Simulation summary

DFT (r2SCAN) predicts that SrAg2AlS4 (I222) has an unscreened plasma frequency of 2.08 eV, a √⟨v_F²⟩ of 3.09 ×10⁵ m/s, a figure of merit ρ0λ of 39.7 ×10⁻¹⁶ Ω m², a lowest Drude plasma frequency of 1.88 eV, a highest plasma frequency ωp in any direction of 2.34 eV and a resistivity–mean free path product along the best axis of 32.0 ×10⁻¹⁶ Ω m².
r2SCAN+rVV10 predicts that C7H10FO7PS (P-1, #2) has an energy above the hull (EAH) of 188 meV atom⁻¹, a cohesive energy of the solid of 4.67 eV atom⁻¹ and a D_calc of 1.87 g/cm3.
r2SCAN + spin-orbit coupling gives holes in C8H6Br2HgN4 (P2_1/c, #14) a peak relaxation-time-normalized power factor at room temperature with S at least 100 μV K⁻¹ in absolute value of 11 ×10¹⁰ W/(m K² s).
r2SCAN shifted to the HSE06 gap gives OsNa2O4 (P-62m, #189) a theoretical absorption onset relative to the band gap of 0.16 eV, a photon energy hν at the 10 per micron onset of direct absorption of 3.89 eV, a direct absorption coefficient at 589 nm of 7.0 per μm and a theoretical maximum power conversion efficiency of a 0.5 μm thick solar cell from direct absorption of 19.3 %.